{"formula": "Sr2MgAlN3", "sg": "P2_1/c", "xc": "DFT-r2SCAN", "density [g/cm³]": 3.99, "energy above competing phases [meV/atom]": 45, "cohesive energy [eV/atom]": 4.37}
{"formula": "TmRu2Ge2", "sg": "I4/mmm", "xc": "DFT-r2SCAN", "density [g/cm³]": 9.90, "energy above competing phases [meV/atom]": -44, "states at Fermi level [per eV per atom]": 0.43}
{"formula": "amorphous Al59Ba14Hf14Si13 oxynitride with 48% N", "xc": "r2SCAN+rVV10", "remark": "a learned potential made the glass", "density [g/cm³]": 4.580, "Young's modulus [GPa]": 132.016, "mean coordination of the cations": 4.810, "mean bond length [Å]": 2.118, "formation energy [eV/atom]": -2.302}
{"formula": "Tb3CoNi", "sg": "C2/m", "xc": "DFT-r2SCAN", "density [g/cm³]": 8.80, "energy above competing phases [meV/atom]": 31, "states at Fermi level [per eV per atom]": 0.64}
{"formula": "Mg3Co3In4", "sg": "Im-3m", "xc": "DFT-r2SCAN", "density [g/cm³]": 6.09, "energy above competing phases [meV/atom]": 197, "cohesive energy [eV/atom]": 2.78, "states at Fermi level [per eV per atom]": 0.54}
{"formula": "CsCu7", "sg": "P-3m1", "xc": "r2SCAN+rVV10", "density [g/cm³]": 5.41, "energy above competing phases [meV/atom]": 74, "cohesive energy [eV/atom]": 3.64, "states at Fermi level [per eV per atom]": 0.37}
{"formula": "melt-quenched amorphous Ag0.11Ge0.06Te0.83", "xc": "r2SCAN+rVV10", "remark": "a learned potential made the glass", "density [g/cm³]": 6.147, "Young's modulus [GPa]": 24.564, "mean coordination": 2.968, "mean bond length [Å]": 2.840, "formation energy [eV/atom]": 0.082}
{"formula": "Sc4GeSe2P", "sg": "P2/m", "xc": "DFT-r2SCAN", "density [g/cm³]": 4.531, "mean distance to the nearest neighbour [Å]": 2.686, "lattice constant a [Å]": 6.651, "lattice constant b [Å]": 3.837, "lattice constant c [Å]": 6.713, "β of the conventional cell [°]": 109.2}